Computed values

Task: estimate the r2SCAN+rVV10 result for Nb2CrSe6 (P-1, no. 2).
Answer: magnetization M 0.00 μB/atom

Q: What does r2SCAN meta-GGA give for HfSc2Li3S6 (C2/m, no. 12)?
A: The magnitude of the Hf quadrupole coupling constant is 231 MHz and the highest NQR transition frequency for Hf is 49.5 MHz.

Q: What does r2SCAN meta-GGA give for SrB3F12(10-10) surface (P6_3/m, no. 176) (terminated by half a plane of F over half a plane of F and B) (remark: The work function lies outside the usual range, so it may be wrong)?
A: The surface energy is 0.10 J m-2.

Task: estimate the DFT (PBEsol) result for GaGeP (P3m1, no. 156) (strained +1.5% in shear between [0001] and [11-20]).
Answer: min. optical phonon freq. at Γ (imag. as negative) 60.27 cm^-1